We ran r2SCAN+rVV10 with HSE06 band edges on substitutional Ga on the Be site (Ga_Be) in SiS2-type beryllium diiodide and found that its number of singly occupied orbitals in the +1 charge state is 0.00, its number of singly occupied orbitals in the 0 charge state is 1 and its number of singly occupied orbitals in the -1 charge state is 0.00.

We ran r2SCAN on Cr5Fe3 (space group Cmmm, no. 65) and found that its Cr 3d PDOS at E_F (states/eV/Cr atom) is 0.15 and its Fe 3d PDOS at E_F (states/eV/Fe atom) is 0.63.

When Ti6Ge5 (space group Ibam, no. 72) is calculated with r2SCAN, the vibrational free energy at 50 K is 38 meV/atom, the vibrational free energy at 100 K is 35 meV/atom, the vibrational free energy at 200 K is 21 meV/atom, the vibrational free energy at 298 K is -4 meV/atom, the vibrational free energy at 600 K is -121 meV/atom and the vibrational free energy at 1000 K is -336 meV/atom.

We ran r2SCAN+U on Cu2NiF5 (space group Cmcm, no. 63) and found that its V_zz(Cu) is -9.84 ×10²¹ V/m², its asymmetry parameter η of the Cu EFG tensor is 0.58, its absolute value of eQV_zz/h at the copper nucleus is 52.3 MHz, its maximum copper nuclear quadrupole resonance (NQR) frequency is 27.6 MHz, its V_zz(Ni) is 4.52 ×10²¹ V/m² and its asymmetry parameter η of the Ni EFG tensor is 0.27.

We ran r2SCAN+rVV10 shifted to the HSE06 gap on Cs6PbS4 (space group P63mc, no. 186) and found that its calculated offset of the absorption onset above the band gap is 0.01 eV, its threshold energy for direct absorption of 10 per micrometer is 3.47 eV, its direct-transition absorption coefficient α(589 nm) is 0.00 per μm and its limiting efficiency of a 0.5-micrometre-thick solar cell based on the direct absorption spectrum is 11.9 %.

When Au2CdGeSe2S2 (space group P1, no. 1) is calculated with PBEsol, the reciprocal of the direction-averaged inverse hole effective mass is 0.482 m0, the Voigt–Reuss–Hill shear modulus is 12.38 GPa, the polycrystalline Young's modulus (Hill) is 32.04 GPa, the VRH Poisson's ratio is 0.294 and the longitudinal sound velocity v_l (polycrystalline) is 2.458 km/s.

We ran r2SCAN+rVV10 on Mn2PaSe6 (space group C2/m, no. 12) and found that its per-atom electron population of the occupied Mn(3d) states is 5.3, its manganese 3d band centre (filled states only, Fermi level at zero) is -3.73 eV, its per-atom electron population of the occupied Pa(6d) states is 2.8, its per-atom electron population of the occupied Pa(5f) states is 1.7, its protactinium 5f band centre (filled states only, Fermi level at zero) is -1.89 eV and its per-atom electron population of the occupied Se(4p) states is 4.4.

We ran r2SCAN+rVV10 on USb2O6 (space group C2/m, no. 12) and found that its in-plane electron effective mass is 11 m0, its electron DOS effective mass is 26 m0, its effective conduction band density of states (300 K) is 3.4e+21 cm^-3, its energy offset of the second conduction band from the first is 0.00 eV, its hole effective mass is 1.0 m0 and its in-plane m_h* is 0.98 m0.